* Cd3HgSe4 (space group Pm): MACE-MPA-0 (machine-learned potential) conventional cell volume 244.0 Å³, number of formula units Z 1
* Ho2O3 (space group C2/m): r2SCAN conventional cell volume 402.3 Å³, number of formula units Z 6
* Ti5In4Si (space group P4/mmm): MACE-MPA-0 (machine-learned potential) conventional cell volume (10 atoms) 182.0 Å³
* Al1 Hf2 Ni6 (space group P-3m1): r2SCAN conventional cell volume 117.7 Å³, number of formula units Z 1
* Zn2SeTe (space group R3m): PBEsol conventional cell volume (hexagonal axes) 300.8 Å³, number of formula units Z 3
* Al1 Rh2 W1 (space group P4/mmm): LDA conventional cell volume 54.19 Å³, number of atoms in the cell 4, volume per atom 13.55 Å³
* Hf1 Pt1 S4 (space group P-4m2): SevenNet-0 (machine-learned potential) conventional cell volume (6 atoms) 115.2 Å³
* Co4 Ga1 Y4 (space group C2/m): HSE03 (remark: doubtful: it relaxed to a cell whose proportions differ from the given one's by over 8%) conventional cell volume (18 atoms) 338.2 Å³, volume per atom 18.79 Å³